DFT results

1. K3RhH4F10 (P-1): r2SCAN+rVV10 unit cell volume (Z = 1) 246.1 Å³
2. ThPt15In2Sn2 (P4/mmm): r2SCAN meta-GGA unit cell volume (Z = 1) 335.0 Å³
3. monoclinic Al1 N4 Sc2 Y1 (C2/m, No. 12): MACE-MPA-0 (machine-learned potential) unit cell volume 186.3 Å³, number of atoms in the cell 16
4. tetragonal Co1 Fe5 Mn4 (P4mm, No. 99): r2SCAN meta-GGA unit cell volume 125.7 Å³, number of formula units Z 1
5. triclinic Al1 Cl9 Hg4 Tl2 (P1, No. 1): HSEsol unit cell volume 509.4 Å³, number of formula units Z 1, volume per atom 31.84 Å³
6. tetragonal Ge1 P4 Si1 Zn2 (I-4, No. 82): DFT (PBEsol) unit cell volume (16 atoms) 307.1 Å³
7. tetragonal O5 V1 W1 (I4mm, No. 107): MACE-MPA-0 (machine-learned potential) unit cell volume (Z = 2) 244.5 Å³, volume per atom 17.46 Å³
8. orthorhombic As1 Cd1 (Pbca, No. 61): r2SCAN meta-GGA unit cell volume 383.3 Å³, number of formula units Z 8
9. rhombohedral K2 Li1 Rb3 Sb2 (R-3m, No. 166): r2SCAN+SOC unit cell volume (hexagonal axes, 24 atoms) 954.6 Å³
10. tetragonal In1 Na1 Pb2 (P4/mmm, No. 123): r2SCAN meta-GGA unit cell volume 111.6 Å³, number of atoms in the cell 4
11. α-VIr (Cmmm): HSE06 hybrid DFT unit cell volume (8 atoms) 107.4 Å³, volume per atom 13.43 Å³
12. tetragonal As1 Ga3 P2 (I-4m2, No. 119): MACE-MPA-0 (machine-learned potential) unit cell volume 261.2 Å³, number of formula units Z 2